Computed values

formula; symmetry; method; complexity factor of the holes in HSE06; hole mass in HSE06, in the lightest direction [mₑ]; hole mass in HSE06, in the heaviest direction [mₑ]; least vertical distance from the holes' band to the next, near its edge, in HSE06 [eV]; assured complexity factor of the holes in HSE06; assured density-of-states mass of the holes in HSE06 [mₑ]
BaAu2SiSe4; I222, orthorhombic; hybrid DFT (HSE06); 1.3; 0.25; 1.31; 1.18; 1.3; 0.50
cubic germanium(II) telluride; Fm-3m, cubic; hybrid DFT (HSE06); 9.1; 0.04; 0.04; 1.33; 8.9; 0.14